First-principles data

formula  symmetry  system  method  remark  result
Ru3MgSr4O12  Im-3m, No. 229  -  DFT-HSE06  -  calculated energy band gap 0.78 eV
YScO3 (yttrium scandate)  Ibca, No. 73  yttrium diffusion via vacancies, ion charge: 3, path: the easiest that leads in all three directions  r2SCAN on a learned potential's paths  -  3D percolation barrier for hops only between the migrating ion's own lattice sites 4.40 eV
Ca2MgZn3  R-3m  -  DFT-PBEsol  -  ρ(300 K) 20.2 μΩ·cm
BaSrO4  Cmmm  +1% biaxial strain in the (100) plane, other dimensions held  DFT-r2SCAN  -  lowest zone-center optical phonon frequency (negative if imaginary) -94.91 1/cm; mean high-frequency relative permittivity 3.211; orientationally averaged refractive index in the long-wavelength limit 1.792
ErPm2Li3S6  C2/m, No. 12  -  DFT-r2SCAN  4f levels left out  E_hull 6 meV per atom; density ρ 4.37 g/cm^3
CdK2HBr5  Cmc2_1, No. 36  -  r2SCAN+rVV10  -  electron effective mass along a 0.35 mₑ; conduction-band effective mass along b 0.38 mₑ; electron m* (∥ c) 0.52 mₑ
Rb2SICl3Br2  Fmm2, No. 42  on the lattice of Cs2SICl3Br2  DFT-HSE06  -  calculated lowest direct bandgap 2.506 eV
RbN2H6I  C2/c, No. 15  -  r2SCAN+rVV10  -  E_hull 10 meV per atom; cohesive energy 3.21 eV per atom; density ρ 2.72 g/cm^3; energy of formation including the spin-orbit interaction -0.621 eV per atom
Zr7AmO16  P1, No. 1  -  DFT-r2SCAN  -  E_hull 32 meV per atom; cohesive energy 7.28 eV per atom; density ρ 6.50 g/cm^3; energy of formation including the spin-orbit interaction -3.645 eV per atom
GaCdAgTe3  Cm, No. 8  -  r2SCAN+rVV10  -  formation energy per atom -0.35 eV per atom
Sr3P2O2S6  P-3m1, No. 164  -  DFT-r2SCAN  -  energy offset between the first and second valence bands 0.30 eV
HfZrFe2  Fm-3m  -  DFT-r2SCAN  -  stiffness matrix element C11 279 GPa; stiffness matrix element C12 69.7 GPa; stiffness matrix element C44 54.2 GPa